Simulation summary

Compound & Symmetry & Functional & Result \\
\hline
Ca2YScTe4 & P2/m & r²SCAN+rVV10 & hull distance 51 meV/atom; E$_{coh}$ per atom 4.52 eV atom⁻¹; DOS at E$_F$ 0.49 per eV per atom; γ$_{band}$ 9.12 mJ/(mol K²); crystal density 5.16 g/cm3; formation enthalpy with spin-orbit coupling -1.639 eV atom⁻¹ \\
Ba2Cu3O4I2 & I4/mmm & r2SCAN meta-GGA & hull distance 36 meV/atom; E$_{coh}$ per atom 4.21 eV atom⁻¹; DOS at E$_F$ 0.14 per eV per atom; γ$_{band}$ 3.6 mJ/(mol K²); crystal density 5.23 g/cm3; formation enthalpy with spin-orbit coupling -1.510 eV atom⁻¹ \\
Ti$_2$RhPt$_5$ & Pbam, no. 55 & r2SCAN meta-GGA & hull distance 0.0 meV/atom; E$_{coh}$ per atom 6.32 eV atom⁻¹; DOS at E$_F$ 0.45 per eV per atom; γ$_{band}$ 8.56 mJ/(mol K²); crystal density 16.42 g/cm3; formation enthalpy with spin-orbit coupling -0.903 eV atom⁻¹ \\
Ba2Ag6ZnGa & R-3m & r2SCAN meta-GGA & hull distance 62 meV/atom; E$_{coh}$ per atom 2.75 eV atom⁻¹; DOS at E$_F$ 0.48 per eV per atom; γ$_{band}$ 11.4 mJ/(mol K²); crystal density 7.06 g/cm3 \\
MnPd$_6$Al$_5$ & Cmmm, no. 65 & r2SCAN meta-GGA & hull distance 25 meV/atom; E$_{coh}$ per atom 4.65 eV atom⁻¹; DOS at E$_F$ 0.32 per eV per atom; γ$_{band}$ 8.9 mJ/(mol K²); crystal density 7.99 g/cm3 \\
Mo4GaAlC2 & P-6m2 & r2SCAN meta-GGA & hull distance 58 meV/atom; E$_{coh}$ per atom 5.67 eV atom⁻¹; DOS at E$_F$ 0.54 per eV per atom; γ$_{band}$ 10.16 mJ/(mol K²); crystal density 7.92 g/cm3 \\
CoNiP & P4/nmm, no. 129 & r2SCAN meta-GGA & hull distance 82 meV/atom; E$_{coh}$ per atom 4.68 eV atom⁻¹; DOS at E$_F$ 0.14 per eV per atom; γ$_{band}$ 0.96 mJ/(mol K²); crystal density 7.72 g/cm3 \\
Sr$_2$Ni$_3$Al$_9$ & C2/c, no. 15 & r2SCAN meta-GGA & hull distance 76 meV/atom; E$_{coh}$ per atom 3.97 eV atom⁻¹; DOS at E$_F$ 0.20 per eV per atom; γ$_{band}$ 6.6 mJ/(mol K²); crystal density 4.20 g/cm3 \\
Zr$_2$TiPd$_9$ & P4/mmm, no. 123 & r2SCAN meta-GGA & hull distance 19 meV/atom; E$_{coh}$ per atom 5.18 eV atom⁻¹; DOS at E$_F$ 0.19 per eV per atom; γ$_{band}$ 5.4 mJ/(mol K²); crystal density 10.55 g/cm3 \\
La$_3$Co$_4$Si$_4$ & Immm, no. 71 & r2SCAN meta-GGA & hull distance 103 meV/atom; E$_{coh}$ per atom 5.03 eV atom⁻¹; DOS at E$_F$ 0.70 per eV per atom; γ$_{band}$ 18.0 mJ/(mol K²); crystal density 6.30 g/cm3 \\
Rh$_8$Sn & I4/mmm, no. 139 & r2SCAN meta-GGA & hull distance 56 meV/atom; E$_{coh}$ per atom 5.27 eV atom⁻¹; DOS at E$_F$ 1.29 per eV per atom; γ$_{band}$ 27.36 mJ/(mol K²); crystal density 12.09 g/cm3; formation enthalpy with spin-orbit coupling -0.072 eV atom⁻¹ \\
Hf$_2$RuGa$_2$ & P4/mbm, no. 127 & r2SCAN meta-GGA & hull distance 45 meV/atom; E$_{coh}$ per atom 5.56 eV atom⁻¹; DOS at E$_F$ 0.34 per eV per atom; γ$_{band}$ 3.95 mJ/(mol K²); crystal density 11.69 g/cm3; formation enthalpy with spin-orbit coupling -0.620 eV atom⁻¹ \\
Hf$_6$RuZn$_5$ & Cmmm, no. 65 & r2SCAN meta-GGA & hull distance 27 meV/atom; E$_{coh}$ per atom 4.64 eV atom⁻¹; DOS at E$_F$ 0.19 per eV per atom; γ$_{band}$ 5.5 mJ/(mol K²); crystal density 11.84 g/cm3; formation enthalpy with spin-orbit coupling -0.325 eV atom⁻¹ \\
Sc$_6$BiAs$_2$P$_3$ & C2/m, no. 12 & r2SCAN meta-GGA & hull distance 41 meV/atom; E$_{coh}$ per atom 5.01 eV atom⁻¹; DOS at E$_F$ 0.14 per eV per atom; γ$_{band}$ 4.1 mJ/(mol K²); crystal density 4.84 g/cm3; formation enthalpy with spin-orbit coupling -1.479 eV atom⁻¹ \\
Fe6PdPt & Cmmm & r2SCAN meta-GGA & hull distance 61 meV/atom; E$_{coh}$ per atom 4.81 eV atom⁻¹; DOS at E$_F$ 0.60 per eV per atom; γ$_{band}$ 11.28 mJ/(mol K²); crystal density 10.18 g/cm3; formation enthalpy with spin-orbit coupling -0.090 eV atom⁻¹ \\
Ca$_2$CuAuN & P2$_1$/m, no. 11 & r2SCAN meta-GGA & hull distance 86 meV/atom; E$_{coh}$ per atom 3.90 eV atom⁻¹; DOS at E$_F$ 0.48 per eV per atom; γ$_{band}$ 5.60 mJ/(mol K²); crystal density 6.01 g/cm3; formation enthalpy with spin-orbit coupling -0.651 eV atom⁻¹ \\